At the r²SCAN level, Sc<sub>2</sub>CoGa<sub>8</sub> intermetallic (P4/mmm) shows a magnetic moment per atom of 0.00 μB per atom.

According to r2SCAN+U+rVV10, MnO<sub>8</sub>S<sub>2</sub> (C2/m) has an enthalpy of formation of -1.43 eV atom⁻¹.

According to r²SCAN, PtAg intermetallic (P-6m2) has a calculated energy gap including spin-orbit interaction of 0.00 eV.

According to r²SCAN, Fe<sub>3</sub>Co<sub>2</sub>Pt<sub>4</sub> intermetallic (C2/m) has a mean atomic volume of 13.5 Å^3/atom.

According to r²SCAN, Gd2TiO5 (Pnma) has a Gd a-axis RMS displacement at 298 K of 0.090 Å, a r.m.s. amplitude of vibration of gadolinium parallel to the b axis at 298 K of 0.065 Å, a 298 K rms displacement ⟨u_c²⟩^(1/2) of gadolinium atoms of 0.082 Å, a Ti a-axis RMS displacement at 298 K of 0.079 Å, a r.m.s. amplitude of vibration of titanium parallel to the b axis at 298 K of 0.060 Å and a 298 K rms displacement ⟨u_c²⟩^(1/2) of titanium atoms of 0.075 Å.

According to r²SCAN, Al<sub>2</sub>GeS<sub>4</sub> (C2/m) has a stiffness coefficient c<sub>11</sub> of 103 GPa, a stiffness coefficient c<sub>12</sub> of 44.6 GPa, a stiffness coefficient c<sub>13</sub> of 36.8 GPa, a stiffness coefficient c<sub>22</sub> of 146 GPa, a stiffness coefficient c<sub>23</sub> of 29.7 GPa and a stiffness coefficient c<sub>33</sub> of 163 GPa.

According to r²SCAN, a randomly mixed alloy of Ni<sub>0.524</sub>Mg<sub>1.476</sub>Si (Fm-3m) (remark: The cell didn't keep the structure that is given, since its atoms moved up to 1.8 Å from their sites, so its values are those of a distorted form) has a mean atomic volume of 18.4 Å^3/atom.

According to r2SCAN + SOC, hole carriers in cubic perovskite AlLaO<sub>3</sub> has a S (300 K, doping 1e+18 cm⁻³) of 741 μV K⁻¹, a S (300 K, doping 1e+19 cm⁻³) of 543 μV K⁻¹, a S (300 K, doping 1e+20 cm⁻³) of 346 μV K⁻¹ and a S (300 K, doping 1e+21 cm⁻³) of 159 μV K⁻¹.

According to r2SCAN with HSE06 band edges, HfRu on top of F-terminated diamond (110) (remark: this method failed its lab check) has a barrier height Φ<sub>Bn</sub> of 3.04 eV and a barrier height Φ<sub>Bp</sub> of 2.26 eV.

At the r²SCAN level, La<sub>2</sub>Pt<sub>3</sub>Al<sub>4</sub>Sn intermetallic (P-4m2) shows a plasma frequency ω<sub>p</sub> of 3.96 eV, a √⟨v_F²⟩ of 4.73 ×10⁵ m/s, an interconnect figure of merit ρλ of 16.2 ×10⁻¹⁶ Ω m², a minimum plasma frequency of 2.09 eV, a maximum plasma energy ħω_p of 4.62 eV and a figure of merit ρλ along the optimal transport axis of 12.2 ×10⁻¹⁶ Ω m².

At the r2SCAN+rVV10 with HSE06 band edges level, the point defect V<sub>Cd</sub> in Cd<sub>3</sub>S<sub>2</sub>Se (Fdd2) (16b (0.01, 0.08, 0.5)) (remark: further charges may be stable) shows a (2+/0) CTL above the VBM of 0.52 eV, a (2+/0) CTL below the CBM of 1.37 eV, a (-/2-) CTL above the VBM of 1.09 eV and a (-/2-) CTL below the CBM of 0.80 eV.

At the r2SCAN+rVV10 with HSE06 band edges level, Immm Rb2PtS2(011) on P-3m1 La2O3(01-11), fit 2 shows a valence band offset ΔE<sub>v</sub> (positive if lower in La<sub>2</sub>O<sub>3</sub>) of 1.97 eV and a conduction band offset ΔE<sub>c</sub> (positive if lower in La<sub>2</sub>O<sub>3</sub>) of -0.894 eV.

At the r²SCAN level, AsCu<sub>3</sub>Te<sub>4</sub> (P-43m) shows an enthalpy of formation of -0.06 eV atom⁻¹.

According to r²SCAN, lanthanum palladium antimonide (LaPd<sub>2</sub>Sb) (R-3m) has a main component V<sub>zz</sub> of the EFG tensor at La of -8.30 ×10²¹ V/m², a lanthanum electric field gradient (EFG) asymmetry parameter of 0.00, a La quadrupolar coupling constant C<sub>Q</sub> (absolute value) of 41.3 MHz, a highest-frequency La NQR line of 8.86 MHz, a main component V<sub>zz</sub> of the EFG tensor at Pd of 12.3 ×10²¹ V/m² and a palladium electric field gradient (EFG) asymmetry parameter of 0.00.

According to r2SCAN, from the optical spectrum, Ti6Sn2N (P-3m1) has a plasma frequency of the Drude term of 1.67 eV.

Experiment gives K2Cu(SO4)Cl2 (Pnma) a density of 2.678 g/cm³ (chlorothionite, calculated from cell, X-ray cell). At the r²SCAN level, K2Cu(SO4)Cl2 (Pnma) shows an energy above hull (E<sub>hull</sub>) of 0.0 meV atom⁻¹, a cohesive energy per atom of 3.93 eV atom⁻¹ and a density of 2.66 g/cm³.

At the r²SCAN level, the 119Sn nuclear gamma resonance (NGR) spectrum of YInSn<sub>2</sub> intermetallic (I4/mmm) shows a δ<sub>IS</sub> (Sn, rel. to CaSnO<sub>3</sub> or SnO<sub>2</sub>) of 2.27 mm/s, a Mössbauer quadrupole splitting of tin of 0.93 mm/s, a main component V<sub>zz</sub> of the EFG tensor at Sn of -11.2 ×10²¹ V/m² and a tin electric field gradient (EFG) asymmetry parameter of 0.00.

At the r2SCAN+rVV10 with HSE06 band edges level, the point defect Si<sub>P</sub> in AsP<sub>5</sub> (Cm) (Wyck. 2a, frac. coords. 0.6 0 0.7, most defect-favoring growth limit) shows a formation energy in the 0 charge state with the Fermi level at the valence band maximum of 1.17 eV and a formation energy in the -1 charge state with the Fermi level at the valence band maximum of 1.23 eV.

According to r²SCAN, MoPd<sub>2</sub>Au intermetallic (P4/mmm) has a shortest Mo–Pd distance of 2.74 Å and a shortest Au–Au distance of 2.77 Å.

According to r2SCAN+rVV10, Rb3CeBi2S6 (C2/m) has a shortest Bi–S distance of 2.85 Å, a shortest Ce–S distance of 2.87 Å and a shortest Rb–S distance of 3.30 Å.

At the r2SCAN+rVV10 level, strontium copper zirconium selenide (Sr<sub>2</sub>Cu<sub>2</sub>ZrSe<sub>5</sub>) (C2/m) shows an incompressibility of 56 GPa.

At the r²SCAN level, zirconium titanium nitride (ZrTiN) (Pmmn) shows an energy below which phonons contribute half of the electrical resistivity at 77 K of 18 meV.

According to HSE, the point defect Sn<sub>In</sub> in TiAgZnIn intermetallic (P4mm) (1/8 substitution) has an energy of substitution of 0.10 eV.

At the r2SCAN with HSE06 band edges level, Al on Ti's site in TiGeO4 (P21/c) (in the growth that favours it most) (remark: further charges may be stable) shows a formation energy in the +1 charge state with the Fermi level at the valence band maximum of 1.78 eV and a formation energy in the -1 charge state with the Fermi level at the valence band maximum of 1.62 eV.

At the r2SCAN+U level, Zn2V3O8 (C2/m) (at 300 K) shows an a-axis κ<sub>ph</sub> within one 100 nm crystallite of 2.6 W m-1 K-1, a κ<sub>L</sub> ∥ b (within one 100 nm grain) of 3.4 W m-1 K-1 and a lattice thermal conductivity κ<sub>L</sub> of an individual 100 nm crystallite along the c axis of 4.2 W m-1 K-1.

At the r²SCAN level, zirconium platinum nitride (Zr<sub>3</sub>PtN) (Cmcm) shows a shear modulus of 85.6 GPa, an E of 221 GPa, a Poisson ratio of 0.29, a density of 9.36 g/cm³, an inverse volume compressibility of 178 GPa and an elastic anisotropy index Aᵁ of 0.10.

According to GGA-PBEsol, BaSr<sub>2</sub>CaPt intermetallic (P4/mmm) has a room-temperature resistivity of 27.1 μΩ cm.

According to r²SCAN, CdKO<sub>4</sub>P (Cmcm) has an energy above hull (E<sub>hull</sub>) of 25 meV atom⁻¹, a cohesive energy per atom of 4.56 eV atom⁻¹ and a density of 4.36 g/cm³.

According to r²SCAN, Ti4MnN2 (Cmcm) has a magnetic moment per atom of 0.00 μB per atom.

At the rev-vdW-DF2 level, lead fluoride (PbF<sub>4</sub>) (I4/mmm) (biaxially strained by +1.5% in the (001) plane) (remark: without LO-TO splitting) shows a highest optical phonon frequency at Γ of 570 cm⁻¹.

According to r2SCAN+U, silver nickel fluoride (AgNiF<sub>3</sub>) (Pnma) has a largest magnetic moment from the spin density integrated over an atomic sphere of 1.74 μB, an average spin splitting within 1 eV below the valence band maximum of 0.003 eV, an average spin splitting in the lowest 1 eV of unoccupied states of 0.005 eV and an E(best non-AM order) − E(best AM order) of 8.2 meV per magnetic atom.

According to SCAN+rVV10, Pd<sub>2</sub>Sn<sub>3</sub>Pb intermetallic (Pn-3m) (remark: doubtful: it includes the strain energy of another functional's geometry) has an enthalpy of formation of -0.32 eV atom⁻¹.